{"compound": "Nb3Mn", "space_group": "Cmcm", "method": "DFT-r2SCAN", "compression modulus [GPa]": 136}
{"compound": "Mg5TeSe4", "space_group": "P3m1, No. 156", "method": "r²SCAN+rVV10", "compression modulus [GPa]": 48}
{"compound": "AsFBr2", "space_group": "Cm, No. 8", "method": "rev-vdW-DF2", "compression modulus [GPa]": 9}
{"compound": "Ga2TeS2", "space_group": "Cc", "method": "r²SCAN+rVV10", "compression modulus [GPa]": 33}
{"compound": "Al12Re", "space_group": "Im-3, No. 204", "method": "DFT-r2SCAN", "compression modulus [GPa]": 105}
{"compound": "LaYNi4Ga2", "space_group": "P-6m2", "method": "SevenNet-0 (machine-learned potential)", "compression modulus [GPa]": 73}
{"compound": "TaIn2F8", "space_group": "P-1, No. 2", "method": "r²SCAN+rVV10", "compression modulus [GPa]": 29}
{"compound": "CoMoNb2", "space_group": "P4/mmm, No. 123", "method": "DFT-PBEsol", "compression modulus [GPa]": 201}
{"compound": "InCrTe2", "space_group": "P-3m1", "method": "r²SCAN+rVV10", "compression modulus [GPa]": 42}
{"compound": "InCr2", "space_group": "I4/mmm, No. 139", "method": "PET-OMat-S (machine-learned potential)", "compression modulus [GPa]": 85}
{"compound": "Al2InC", "space_group": "P63/mmc, No. 194", "method": "DFT-PBEsol", "compression modulus [GPa]": 107}
{"compound": "spinel tricobalt tetrasulfide", "method": "DFT-r2SCAN", "compression modulus [GPa]": 107}